Computed values

We ran r2SCAN meta-GGA on amorphous Co-B-W (20 at.% B and 5 at.% W, balance Co) (remark: a learned potential made the glass; this method failed its lab check) and found that its phonon contribution to the thermal conductivity at 300 K is 0.80 W m-1 K-1.
When amorphous Fe65B24Ni11 is calculated with r2SCAN meta-GGA (remark: a learned potential made the glass; this method failed its lab check), the phonon contribution to the thermal conductivity at 300 K is 0.92 W m-1 K-1.